{"formula": "LaLi4Rb", "sg": "P6/mmm", "xc": "PET-OMat-S (machine-learned potential)", "unit cell volume [Å³]": 215.2, "number of formula units Z": 1, "volume per atom [Å³]": 35.87}
{"formula": "MgPdSn2Sr", "sg": "F222", "xc": "PET-OMat-S (machine-learned potential)", "unit cell volume [Å³]": 510.3, "number of formula units Z": 4}
{"formula": "Al7As2Sb5", "sg": "R3m", "xc": "PBE", "unit cell volume (hexagonal axes, Z = 3) [Å³]": 1189}
{"formula": "LuO2Rb", "sg": "R-3m", "xc": "SevenNet-l3i5+D3(BJ) (machine-learned potential)", "unit cell volume (hexagonal axes) [Å³]": 192.8, "number of atoms in the cell": 12}
{"formula": "cadmium metaphosphate (CdP2O6)", "sg": "P-31m", "xc": "PET-OMat-S (machine-learned potential)", "unit cell volume (9 atoms) [Å³]": 90.88}
{"formula": "YPt6O8", "sg": "Pm-3", "xc": "r2SCAN", "unit cell volume [Å³]": 189.3, "number of atoms in the cell": 15}
{"formula": "Heusler AlCo2Ti", "xc": "r2SCANh", "unit cell volume [Å³]": 200.0, "number of formula units Z": 4, "volume per atom [Å³]": 12.50}
{"formula": "Nb3S6Sb", "sg": "Amm2", "xc": "r2SCAN+rVV10", "unit cell volume [Å³]": 1706, "number of formula units Z": 8, "volume per atom [Å³]": 21.32}
{"formula": "tantalum(IV) sulfide (TaS2)", "sg": "R-3m", "xc": "rev-vdW-DF2", "unit cell volume (hexagonal axes) [Å³]": 176.2, "number of formula units Z": 3}
{"formula": "ThCd3", "sg": "P63/mmc", "xc": "r2SCAN", "unit cell volume [Å³]": 198.8, "number of formula units Z": 2, "volume per atom [Å³]": 24.85}
{"formula": "Bi4GeMg2Pb", "sg": "I-4", "xc": "MACE-MPA-0 (machine-learned potential)", "unit cell volume (Z = 2) [Å³]": 608.4}
{"formula": "Al3NbRh2", "sg": "P4/mmm", "xc": "r2SCAN+rVV10+SOC", "unit cell volume (6 atoms) [Å³]": 85.59}
{"formula": "F4MnPb", "sg": "I4_1/a", "xc": "PBE+U", "unit cell volume [Å³]": 383.3, "number of atoms in the cell": 24, "volume per atom [Å³]": 15.97}
{"formula": "AgTe6Ti3", "sg": "R-3", "xc": "PET-OMat-S (machine-learned potential)", "remark": "doubtful: it relaxed to a cell whose proportions differ from the given one's by over 8%", "unit cell volume (hexagonal axes) [Å³]": 835.6, "number of formula units Z": 3}
{"formula": "Ga2MnSi3", "sg": "P2", "xc": "r2SCAN", "unit cell volume [Å³]": 1212, "number of atoms in the cell": 78, "volume per atom [Å³]": 15.54}
{"formula": "CoO4Sn", "sg": "P2_1/c", "xc": "r2SCAN+U+rVV10", "unit cell volume [Å³]": 122.9, "number of formula units Z": 2}
{"formula": "HfZrAuAg", "sg": "P4mm", "xc": "optB86b-vdW", "unit cell volume [Å³]": 77.56, "number of formula units Z": 1, "volume per atom [Å³]": 19.39}
{"formula": "Ag4Au4Pd", "sg": "I4/mmm", "xc": "PBEsol", "unit cell volume [Å³]": 296.8, "number of atoms in the cell": 18, "volume per atom [Å³]": 16.49}
{"formula": "Sn3C3Pb2", "sg": "R3m", "xc": "PBEsol", "unit cell volume (hexagonal axes, 24 atoms) [Å³]": 513.4, "volume per atom [Å³]": 21.39}
{"formula": "AuI2Li", "sg": "P3_221", "xc": "r2SCAN+rVV10", "unit cell volume (12 atoms) [Å³]": 385.6}
{"formula": "HgCd3Se4", "sg": "P-43m", "xc": "Stillinger-Weber (force field)", "unit cell volume [Å³]": 222.4, "number of formula units Z": 1}
{"formula": "CoSi2Zr", "sg": "Pmn2_1", "xc": "PBEsol", "unit cell volume (8 atoms) [Å³]": 111.2}
{"formula": "Fe3Co2", "sg": "R-3m", "xc": "LDA", "unit cell volume (hexagonal axes, Z = 3) [Å³]": 158.5}
{"formula": "tristrontium aluminate (Sr3Al2O6)", "sg": "C2/c", "xc": "r2SCAN", "unit cell volume (44 atoms) [Å³]": 631.8, "volume per atom [Å³]": 14.36}